DFT results

Crystal; Symmetry; Method; Remark; Result
PtGe; P2₁3, No. 198; GGA-PBEsol; -; unit cell volume (8 atoms) 128.5 Å³
Sc₂MgSe; R3̄m, No. 166; optB86b-vdW; -; "unit-cell volume (hexagonal axes, Z = 3) 272.1 Å³; volume per atom 22.68 Å³"
InScN₂; P4/mmm, No. 123; PET-OMAD-S (machine-learned potential); -; unit cell volume (4 atoms) 47.66 Å³
In₃Pd₂Y₃; P6̄2m, No. 189; r²SCAN; -; "unit cell volume 186.8 Å³; number of formula units Z 1; volume per atom 23.35 Å³"
C₁₂H₁₈Cd₂Cl₄N₆Se₂; P1̄, No. 2; HSE06+D3(BJ); -; volume of the unit cell (Z = 1) 535.2 Å³
PtTe; P6₃/mmc, No. 194; HISS; -; "unit cell volume 85.56 Å³; number of formula units Z 2"
SiO₂; Cm, No. 8; MACE-MPA-0 (machine-learned potential); -; "cell volume 1392 Å³; number of formula units Z 24"
C7H8ClNO2; P21/c; r²SCAN+rVV10; -; cell volume V (76 atoms) 737.2 Å³
La₂PTe; Pmmn, No. 59; r²SCAN; -; "cell volume 248.1 Å³; number of atoms in the cell 8"
CaBa; Pmmn, No. 59; r²SCAN; -; unit-cell volume (4 atoms) 210.5 Å³
Nb2CSi; R-3m; PET-OMAD-S (machine-learned potential); -; cell volume V (hexagonal axes, Z = 3) 166.7 Å³
KCs₃I₄; Cmmm, No. 65; SOGGA11-X; -; "unit cell volume 879.6 Å³; number of formula units Z 2"
CaInB₂O₆; R3̄, No. 148; r²SCAN; -; "cell volume (hexagonal axes) 346.8 Å³; number of formula units Z 3"
Ni₃Si; Pm3̄m, No. 221; MACE-MPA-0 (machine-learned potential); -; unit cell volume (Z = 1) 43.08 Å³
BaSrNI; P6̄m2, No. 187; GGA-PBEsol; -; unit cell volume (8 atoms) 226.0 Å³
NbTaFeO₆; P4₂nm, No. 102; r²SCAN+U; -; "unit cell volume 209.3 Å³; number of atoms in the cell 18; volume per atom 11.63 Å³"
AlAs; -; GGA-PBEsol; -; "cell volume 183.4 Å³; number of formula units Z 4"
Heusler InPd₂Mg; -; GGA-PBEsol; -; "conventional cell volume 261.1 Å³; number of formula units Z 4"
Y8IrZn2; C2/m; PET-OMat-S (machine-learned potential); -; "volume of the unit cell 585.9 Å³; number of atoms in the cell 22"
CaAg5; F-43m; vdW-DF; -; "unit cell volume 523.2 Å³; number of atoms in the cell 24"
Sc3SiC; Pm-3m; HSE06; -; unit cell volume (5 atoms) 85.75 Å³
AlSH; P6̄m2, No. 187; r²SCAN; -; unit cell volume (Z = 1) 33.08 Å³
LiBiTe2; R-3m; rev-vdW-DF2; -; "cell volume V (hexagonal axes) 350.9 Å³; number of formula units Z 3"
CdTeSe₂; C2/m, No. 12; vdW-DF3-opt2; -; "unit cell volume 211.3 Å³; number of atoms in the cell 8"
CaSO₄; Pmn2₁, No. 31; GGA-PBEsol; -; "cell volume V (Z = 2) 153.1 Å³; volume per atom 12.76 Å³"
Ge₁₄Si₁₅P₃; P1, No. 1; r²SCAN; -; "cell volume V 671.4 Å³; number of atoms in the cell 32; volume per atom 20.98 Å³"
CuNi₂; I4/mmm, No. 139; GGA-PBE; -; "unit cell volume 67.31 Å³; number of formula units Z 2"
BiNbZr₃; C2/m, No. 12; r²SCAN; -; unit-cell volume (Z = 4) 457.6 Å³
Tl₃Co₂Mn; P4/mmm, No. 123; HSE06; doubtful; "cell volume 124.2 Å³; number of atoms in the cell 6"
RuCoBaH₆; Cc, No. 9; r²SCAN; -; conventional cell volume (36 atoms) 392.8 Å³
Cr23C6-type Fe23B6; Fm-3m; r²SCAN; -; unit cell volume (116 atoms) 1204 Å³
SnGe₃; R3m, No. 160; GGA-PBE; -; "volume of the unit cell (hexagonal axes) 324.1 Å³; number of atoms in the cell 12; volume per atom 27.01 Å³"